## Ti4InC2P (space group P-6m2)
BLYP results
volume of the conventional unit cell (8 atoms): 116.4 Å³

## ZrCoH3 (zirconium cobalt trihydride) (space group Cmcm, #63)
r²SCAN results
volume of the conventional unit cell: 159.8 Å³
number of atoms in the cell: 20
volume per atom: 7.990 Å³

## CrNiC (space group Pc, #7)
r²SCAN results
cell volume: 231.1 Å³
number of atoms in the cell: 24

## LiGaO2 (space group R3m)
PBEsol results
unit cell volume (hexagonal axes): 129.7 Å³
number of atoms in the cell: 12
volume per atom: 10.80 Å³

## Rb2InBiI6 (space group R3, #146)
r2SCAN0 results
cell volume V (hexagonal axes): 1457 Å³
number of atoms in the cell: 30

## Mo15S19 (space group P63/m, #176)
r²SCAN results
cell volume V: 1416 Å³
number of atoms in the cell: 68

## Rb3AcV2O8 (space group P-3m1, #164)
r²SCAN results
cell volume V (14 atoms): 269.6 Å³
volume per atom: 19.26 Å³

## Au2CoSnS4 (space group I-42m, #121)
PBEsol results
volume of the unit cell: 334.8 Å³
number of atoms in the cell: 16